Simulation summary

[r²SCAN+rVV10] Fr2NaInCl6 (Fm-3m): theoretical band-gap energy = 3.7 eV
[DFT-HSE06] C10H5IO3 (P-1): theoretical band-gap energy = 3.1 eV